{"formula": "triclinic Ba₂PdH₂S₁₀O₃₄", "sg": "P-1", "xc": "r²SCAN", "elastic stiffness constant C24 [GPa]": -5.7, "elastic stiffness constant C25 [GPa]": -2.8, "elastic stiffness constant C26 [GPa]": -10.8, "elastic stiffness constant C34 [GPa]": 1.0, "elastic stiffness constant C35 [GPa]": -4.0, "elastic stiffness constant C36 [GPa]": -1.3}
{"formula": "orthorhombic KFeF₃", "sg": "Cmmm", "xc": "r2SCAN+U", "elastic stiffness constant C11 [GPa]": 127, "elastic stiffness constant C12 [GPa]": 66.2, "elastic stiffness constant C13 [GPa]": 41.1, "elastic stiffness constant C22 [GPa]": 133, "elastic stiffness constant C23 [GPa]": 43.2, "elastic stiffness constant C33 [GPa]": 140}
{"formula": "Sc2Ga3Si2", "sg": "C2/m", "xc": "r²SCAN", "elastic stiffness constant C11 [GPa]": 192, "elastic stiffness constant C12 [GPa]": 50.7, "elastic stiffness constant C13 [GPa]": 39.0, "elastic stiffness constant C22 [GPa]": 178, "elastic stiffness constant C23 [GPa]": 66.1, "elastic stiffness constant C33 [GPa]": 160}
{"formula": "orthorhombic Hg₂CdTeSe₂", "sg": "Cmc2₁", "xc": "r2SCAN+rVV10", "elastic stiffness constant C11 [GPa]": 66.7, "elastic stiffness constant C12 [GPa]": 42.4, "elastic stiffness constant C13 [GPa]": 35.2, "elastic stiffness constant C22 [GPa]": 65.6, "elastic stiffness constant C23 [GPa]": 36.0, "elastic stiffness constant C33 [GPa]": 78.9}
{"formula": "monoclinic Ca₄In₃Ge₄", "sg": "C2/m", "xc": "r²SCAN", "elastic stiffness constant C44 [GPa]": 37.0, "elastic stiffness constant C55 [GPa]": 30.0, "elastic stiffness constant C66 [GPa]": 25.5, "elastic stiffness constant C15 [GPa]": -3.5, "elastic stiffness constant C25 [GPa]": 3.9, "elastic stiffness constant C35 [GPa]": 1.7}
{"formula": "triclinic AgGeF₆", "sg": "P-1", "xc": "r²SCAN", "elastic stiffness constant C11 [GPa]": 64.6, "elastic stiffness constant C12 [GPa]": 5.1, "elastic stiffness constant C13 [GPa]": 28.4, "elastic stiffness constant C22 [GPa]": 43.5, "elastic stiffness constant C23 [GPa]": 22.0, "elastic stiffness constant C33 [GPa]": 69.1}
{"formula": "Hg3Te2Br2", "sg": "I213", "xc": "r2SCAN+rVV10 and r2SCAN", "elastic stiffness constant C11 [GPa]": 26.5, "elastic stiffness constant C12 [GPa]": 20.8, "elastic stiffness constant C44 [GPa]": 9.8}
{"formula": "orthorhombic SrAl₂SiO₃N₂", "sg": "P2₁2₁2₁", "xc": "r²SCAN", "elastic stiffness constant C11 [GPa]": 219, "elastic stiffness constant C12 [GPa]": 87.1, "elastic stiffness constant C13 [GPa]": 65.3, "elastic stiffness constant C22 [GPa]": 257, "elastic stiffness constant C23 [GPa]": 95.1, "elastic stiffness constant C33 [GPa]": 183}
{"formula": "eta carbide (Fe₂C)", "xc": "r²SCAN", "elastic stiffness constant C11 [GPa]": 349, "elastic stiffness constant C12 [GPa]": 179, "elastic stiffness constant C13 [GPa]": 177, "elastic stiffness constant C22 [GPa]": 377, "elastic stiffness constant C23 [GPa]": 153, "elastic stiffness constant C33 [GPa]": 397}
{"formula": "orthorhombic ScPd₆In₅", "sg": "Cmmm", "xc": "r²SCAN", "elastic stiffness constant C44 [GPa]": 63.3, "elastic stiffness constant C55 [GPa]": 59.5, "elastic stiffness constant C66 [GPa]": 18.5}
{"formula": "brüggenite (Ca(IO₃)₂·H₂O)", "xc": "r²SCAN", "elastic stiffness constant C44 [GPa]": 22.2, "elastic stiffness constant C55 [GPa]": 17.6, "elastic stiffness constant C66 [GPa]": 22.1, "elastic stiffness constant C15 [GPa]": 4.8, "elastic stiffness constant C25 [GPa]": 2.6, "elastic stiffness constant C35 [GPa]": -0.2}
{"formula": "C9H9NO2", "sg": "P-1", "xc": "r2SCAN+rVV10", "elastic stiffness constant C11 [GPa]": 19.5, "elastic stiffness constant C12 [GPa]": 14.3, "elastic stiffness constant C13 [GPa]": 9.0, "elastic stiffness constant C22 [GPa]": 25.0, "elastic stiffness constant C23 [GPa]": 7.4, "elastic stiffness constant C33 [GPa]": 25.3}
{"formula": "orthorhombic Ba₂GeSe", "sg": "Cmcm", "xc": "r2SCAN+rVV10", "elastic stiffness constant C11 [GPa]": 72.7, "elastic stiffness constant C12 [GPa]": 25.5, "elastic stiffness constant C13 [GPa]": 28.2, "elastic stiffness constant C22 [GPa]": 52.6, "elastic stiffness constant C23 [GPa]": 15.5, "elastic stiffness constant C33 [GPa]": 60.1}
{"formula": "ZrSnSe3S", "sg": "Pmn21", "xc": "r2SCAN+rVV10", "elastic stiffness constant C44 [GPa]": 6.9, "elastic stiffness constant C55 [GPa]": 8.6, "elastic stiffness constant C66 [GPa]": 29.9}
{"formula": "monoclinic Y₄SbAsS₂", "sg": "P2/m", "xc": "r²SCAN", "elastic stiffness constant C44 [GPa]": 67.4, "elastic stiffness constant C55 [GPa]": 67.5, "elastic stiffness constant C66 [GPa]": 55.3, "elastic stiffness constant C15 [GPa]": -22.0, "elastic stiffness constant C25 [GPa]": 20.9, "elastic stiffness constant C35 [GPa]": 2.8}
{"formula": "orthorhombic GeSbSe", "sg": "Pnna", "xc": "r2SCAN+rVV10", "elastic stiffness constant C11 [GPa]": 53.8, "elastic stiffness constant C12 [GPa]": 33.2, "elastic stiffness constant C13 [GPa]": 13.5, "elastic stiffness constant C22 [GPa]": 59.4, "elastic stiffness constant C23 [GPa]": 14.0, "elastic stiffness constant C33 [GPa]": 21.5}